First-principles data

CsBi5S8 (C2/m)
functional: AMSET without the carriers' screening of phonons (r2SCAN's bands fitted to HSE06's, with spin-orbit coupling)
polar optical phonon (POP) fraction of intrinsic electron scattering at 600 K: 92 %
thermoelectric power factor (PF) anisotropy ratio, best/worst axis, with electron doping optimised for the best axis (AMSET, T = 600 K): 11.6
AMSET power factor at 600 K and optimal electron doping along the most favourable axis: 9.7 μW/(cm K²)
electrical conductivity at an electron concentration of 10¹⁹ cm⁻³ and 600 K (AMSET): 21 S/cm
AMSET carrier mobility at an n-type doping level of 10¹⁹ cm⁻³ and T = 600 K: 13 cm²/(V s)